{"compound": "double perovskite Ba2YOsO6", "system": "at a temperature of 600 K", "method": "r²SCAN", "phonon frequency below which 50% of the heat is carried [cm-1]": 81, "phonon frequency below which 90% of the heat is carried [cm-1]": 239}
{"compound": "orthorhombic ScInTe3", "space_group": "No. 36", "system": "at a temperature of 600 K", "method": "r2SCAN+rVV10", "phonon frequency below which 50% of the heat is carried [cm-1]": 27, "phonon frequency below which 90% of the heat is carried [cm-1]": 63}
{"compound": "tetragonal PdInTaO6", "space_group": "No. 102", "system": "at a temperature of 300 K", "method": "r²SCAN", "phonon frequency below which 50% of the heat is carried [cm-1]": 68, "phonon frequency below which 90% of the heat is carried [cm-1]": 163}
{"compound": "WMoSe3S", "space_group": "P3m1", "system": "at 300 K", "method": "r2SCAN+rVV10", "phonon frequency below which 50% of the heat is carried [cm-1]": 76, "phonon frequency below which 90% of the heat is carried [cm-1]": 126}
{"compound": "Sr3BN3", "space_group": "P4/mmm", "system": "at 300 K", "method": "r²SCAN", "phonon frequency below which 50% of the heat is carried [cm-1]": 71, "phonon frequency below which 90% of the heat is carried [cm-1]": 230}
{"compound": "InAsO3", "space_group": "R3m", "system": "at 600 K", "method": "r²SCAN", "phonon frequency below which 50% of the heat is carried [cm-1]": 42, "phonon frequency below which 90% of the heat is carried [cm-1]": 109}
{"compound": "hexagonal Ba3LaRuIrO9", "space_group": "No. 186", "system": "at a temperature of 300 K", "method": "r²SCAN", "phonon frequency below which 50% of the heat is carried [cm-1]": 53, "phonon frequency below which 90% of the heat is carried [cm-1]": 243}
{"compound": "belovite-type NaSr3Gd(PO4)3F", "system": "at a temperature of 600 K", "method": "r²SCAN", "phonon frequency below which 50% of the heat is carried [cm-1]": 49, "phonon frequency below which 90% of the heat is carried [cm-1]": 168}
{"compound": "BaBi2Al4O12", "space_group": "I4/m", "system": "at 600 K", "method": "r²SCAN", "phonon frequency below which 50% of the heat is carried [cm-1]": 48, "phonon frequency below which 90% of the heat is carried [cm-1]": 237}
{"compound": "triclinic RuP3O9", "space_group": "No. 2", "system": "at a temperature of 600 K", "method": "r²SCAN", "phonon frequency below which 50% of the heat is carried [cm-1]": 57, "phonon frequency below which 90% of the heat is carried [cm-1]": 287}
{"compound": "RhSbSe", "space_group": "P213", "system": "at 300 K", "method": "r²SCAN", "phonon frequency below which 50% of the heat is carried [cm-1]": 67, "phonon frequency below which 90% of the heat is carried [cm-1]": 148}
{"compound": "rhombohedral CaGe(BO3)2", "space_group": "No. 148", "system": "at a temperature of 600 K", "method": "r²SCAN", "phonon frequency below which 50% of the heat is carried [cm-1]": 99, "phonon frequency below which 90% of the heat is carried [cm-1]": 250}
{"compound": "orthorhombic Y3ONTe2", "space_group": "No. 62", "system": "at a temperature of 300 K", "method": "r²SCAN", "phonon frequency below which 50% of the heat is carried [cm-1]": 49, "phonon frequency below which 90% of the heat is carried [cm-1]": 153}
{"compound": "BeSiP2", "space_group": "I-42d", "system": "at 300 K", "method": "r²SCAN", "phonon frequency below which 50% of the heat is carried [cm-1]": 84, "phonon frequency below which 90% of the heat is carried [cm-1]": 203}
{"compound": "ZnScCrO4", "space_group": "Imma", "system": "at 600 K", "method": "r2SCAN+U", "phonon frequency below which 50% of the heat is carried [cm-1]": 70, "phonon frequency below which 90% of the heat is carried [cm-1]": 217}
{"compound": "C54 titanium digermanide", "space_group": "No. 70", "system": "at a temperature of 600 K", "method": "r²SCAN", "phonon frequency below which 50% of the heat is carried [cm-1]": 76, "phonon frequency below which 90% of the heat is carried [cm-1]": 178}
{"compound": "Mg2RhIrO6", "space_group": "R3", "system": "at 600 K", "method": "r²SCAN", "phonon frequency below which 50% of the heat is carried [cm-1]": 75, "phonon frequency below which 90% of the heat is carried [cm-1]": 155}
{"compound": "cubic niobium(II) oxide", "space_group": "No. 221", "system": "at a temperature of 600 K", "method": "r²SCAN", "phonon frequency below which 50% of the heat is carried [cm-1]": 155, "phonon frequency below which 90% of the heat is carried [cm-1]": 250}
{"compound": "cubic Ba2CaSeO6", "space_group": "No. 225", "system": "at a temperature of 600 K", "method": "r²SCAN", "phonon frequency below which 50% of the heat is carried [cm-1]": 72, "phonon frequency below which 90% of the heat is carried [cm-1]": 192}
{"compound": "monoclinic Mg2PdF8", "space_group": "No. 12", "system": "at a temperature of 600 K", "method": "r²SCAN", "phonon frequency below which 50% of the heat is carried [cm-1]": 61, "phonon frequency below which 90% of the heat is carried [cm-1]": 239}
{"compound": "rhombohedral KZP", "space_group": "No. 167", "system": "at a temperature of 300 K", "method": "r²SCAN", "phonon frequency below which 50% of the heat is carried [cm-1]": 100}
{"compound": "monoclinic EuMoO4F", "space_group": "No. 14", "system": "at a temperature of 300 K", "method": "r²SCAN", "phonon frequency below which 50% of the heat is carried [cm-1]": 43, "phonon frequency below which 90% of the heat is carried [cm-1]": 217}
{"compound": "YAcO2Se", "space_group": "P4mm", "system": "at 600 K", "method": "r²SCAN", "phonon frequency below which 50% of the heat is carried [cm-1]": 48, "phonon frequency below which 90% of the heat is carried [cm-1]": 177}
{"compound": "cubic Sr2FeH6", "space_group": "No. 225", "system": "at a temperature of 300 K", "method": "r²SCAN", "phonon frequency below which 50% of the heat is carried [cm-1]": 84, "phonon frequency below which 90% of the heat is carried [cm-1]": 144}
{"compound": "trigonal EuCuTeO6", "space_group": "No. 163", "system": "at a temperature of 600 K", "method": "r²SCAN", "phonon frequency below which 50% of the heat is carried [cm-1]": 68, "phonon frequency below which 90% of the heat is carried [cm-1]": 215}
{"compound": "monoclinic Mg5CdS6", "space_group": "No. 12", "system": "at a temperature of 300 K", "method": "r²SCAN", "phonon frequency below which 50% of the heat is carried [cm-1]": 60, "phonon frequency below which 90% of the heat is carried [cm-1]": 232}
{"compound": "monoclinic lutetium metaphosphate", "space_group": "No. 9", "system": "at a temperature of 300 K", "method": "r²SCAN", "phonon frequency below which 50% of the heat is carried [cm-1]": 46}
{"compound": "MgAl2Se4", "space_group": "I-42m", "system": "at 300 K", "method": "r2SCAN+rVV10", "phonon frequency below which 50% of the heat is carried [cm-1]": 53, "phonon frequency below which 90% of the heat is carried [cm-1]": 108}
{"compound": "rhombohedral copper(I) chromite", "space_group": "No. 166", "system": "at a temperature of 600 K", "method": "r2SCAN+U", "phonon frequency below which 50% of the heat is carried [cm-1]": 130, "phonon frequency below which 90% of the heat is carried [cm-1]": 276}
{"compound": "Mg3Ga2Se6", "space_group": "R3", "system": "at 300 K", "method": "r2SCAN+rVV10", "phonon frequency below which 50% of the heat is carried [cm-1]": 31, "phonon frequency below which 90% of the heat is carried [cm-1]": 86}
{"compound": "LiNbO3-type lithium osmate", "system": "at a temperature of 300 K", "method": "r²SCAN", "phonon frequency below which 50% of the heat is carried [cm-1]": 74, "phonon frequency below which 90% of the heat is carried [cm-1]": 163}
{"compound": "C-type neodymia", "system": "at a temperature of 300 K", "method": "r²SCAN", "phonon frequency below which 50% of the heat is carried [cm-1]": 44, "phonon frequency below which 90% of the heat is carried [cm-1]": 106}